First-principles data

[DD-RSH-CAM with spin-orbit coupling] VAgK2Se4 (Fddd): calculated smallest vertical gap relative to the band gap Eg, both from DD-RSH-CAM = 0.30 eV
[DD-RSH-CAM with spin-orbit coupling] Ag2ZnSiTe4 (I-4): calculated smallest vertical gap relative to the band gap Eg, both from DD-RSH-CAM = 0.00 eV
[DD-RSH-CAM with spin-orbit coupling] CsKSb (Pnma): calculated smallest vertical gap relative to the band gap Eg, both from DD-RSH-CAM = 0.00 eV
[DD-RSH-CAM with spin-orbit coupling] AlGaB2O6 (C2/c): calculated smallest vertical gap relative to the band gap Eg, both from DD-RSH-CAM = 0.23 eV